First-principles data

[DFT (r2SCAN)] ScSiGe (space group Cmcm, no. 63): volume of the unit cell = 211.0 Å³, number of formula units Z = 4
[vdW-DF2] lead tungsten oxide PbWO4 (space group I41/amd, no. 141): conventional cell volume = 447.6 Å³, number of atoms in the cell = 24
[PET-MAD-S 1.6+D3(BJ) (machine-learned potential)] 1T-SnSe2 (space group P-3m1, no. 164): unit cell volume = 78.28 Å³, number of atoms in the cell = 3
[DFT (r2SCAN)] calcium copper silicide CaCuSi3 (space group I4mm, no. 107): volume of the conventional unit cell (Z = 2) = 168.1 Å³, volume per atom = 16.81 Å³
[DFT-PBEsol] mercury gallium sulfide HgGa2S4 (space group Ama2, no. 40): unit cell volume (28 atoms) = 633.0 Å³
[optB88-vdW] platinum zinc germanide PtZnGe2 (space group P-3m1, no. 164): unit-cell volume = 75.00 Å³, number of formula units Z = 1, volume per atom = 18.75 Å³
[DFT (r2SCAN)] HfSiO4 (space group I41/amd): unit cell volume = 258.7 Å³, number of atoms in the cell = 24
[DFT (r2SCAN)] rubidium samarium vanadium oxide Rb3SmV2O8 (space group P-3m1, no. 164): unit cell volume (Z = 1) = 251.2 Å³
[MACE-MPA-0 (machine-learned potential)] cobalt nickel silicide Co2NiSi3 (space group P-3m1, no. 164): cell volume (Z = 1) = 64.04 Å³, volume per atom = 10.67 Å³
[r2SCAN+rVV10] iron tantalum selenide Fe3TaSe5 (space group P21/m, no. 11): unit cell volume (36 atoms) = 766.4 Å³
[PET-OMAD-S+D3(BJ) (machine-learned potential)] indium aluminum telluride InAl2Te3 (space group C2/m, no. 12): unit cell volume = 709.1 Å³, number of formula units Z = 4
[DFT (LDA)] HfTiN2 (space group P4/mmm): unit cell volume (4 atoms) = 40.99 Å³
[DFT (r2SCAN)] Fe3AlSi2 (space group P4/mmm): unit-cell volume = 63.12 Å³, number of atoms in the cell = 6
[DFT (LDA)] Zr6CBi (space group R-3, no. 148): volume of the unit cell (hexagonal axes) = 485.1 Å³, number of atoms in the cell = 24, volume per atom = 20.21 Å³
[PET-MAD-S 1.6 (machine-learned potential)] PtPd2Li2SN8 (space group C2/m, no. 12): unit cell volume = 297.3 Å³, number of atoms in the cell = 28, volume per atom = 10.62 Å³
[rev-vdW-DF2] AuPSe4 (space group P-1, no. 2): unit cell volume (12 atoms) = 339.2 Å³
[AM05+U] infinite-layer NiLaO2: unit cell volume (4 atoms) = 50.58 Å³
[DFT (r2SCAN)] InAu3Sn intermetallic (space group Pmmn, no. 59): unit cell volume (10 atoms) = 213.6 Å³, volume per atom = 21.36 Å³
[DFT (r2SCAN)] Am2KCs2Si4O14 (space group Cmmm, no. 65): cell volume (46 atoms) = 739.7 Å³
[DFT (r2SCAN)] La12Ni6Zn intermetallic (space group Im-3, no. 204): volume of the unit cell (38 atoms) = 1048 Å³
[DFT-PBEsol] lanthanum erbium copper silicide LaErCu2Si2 (space group P-3m1, no. 164): volume of the conventional unit cell = 114.8 Å³, number of atoms in the cell = 6
[DFT (r2SCAN)] MnGaAl2 intermetallic (space group P42/mnm, no. 136): unit cell volume = 260.5 Å³, number of formula units Z = 4, volume per atom = 16.28 Å³
[DFT-PBEsol] barium hafnium nitride BaHfN2 (space group P4/nmm, no. 129): volume of the conventional unit cell = 140.1 Å³, number of atoms in the cell = 8, volume per atom = 17.51 Å³
[DFT (r2SCAN)] ScAuSi (space group F-43m): cell volume (12 atoms) = 233.4 Å³
[r2SCAN+D3(BJ)] Hf2H4SeS3 (space group Cm, no. 8): volume of the unit cell = 392.7 Å³, number of atoms in the cell = 20, volume per atom = 19.63 Å³
[DFT (r2SCAN)] CaCu2Ga3 (space group P6/mmm): volume of the unit cell (Z = 1) = 99.52 Å³
[MACE-MPA-0 (machine-learned potential)] Ag2Zn intermetallic (space group I4/mmm, no. 139): volume of the unit cell (6 atoms) = 100.7 Å³, volume per atom = 16.78 Å³
[DFT-PBEsol] Ta2CSi (space group R-3m, no. 166): unit cell volume (hexagonal axes, Z = 3) = 166.0 Å³
[BEEF-vdW] K5CuBi2 (space group R-3m): cell volume V (hexagonal axes) = 971.7 Å³, number of formula units Z = 3
[vdW-DF3-opt2] cubic TlI: unit cell volume = 73.42 Å³, number of atoms in the cell = 2
[DFT (r2SCAN)] strontium palladium tin boride Sr2Pd6SnB (space group R-3m, no. 166): unit-cell volume (hexagonal axes) = 586.8 Å³, number of formula units Z = 3
[MACE-MPA-0+D3(BJ) (machine-learned potential)] C12H10Cl2ZnN2O4 (space group P-1) (remark: doubtful: it relaxed to a cell whose proportions differ from the given one's by over 8%): unit-cell volume = 338.7 Å³, number of formula units Z = 1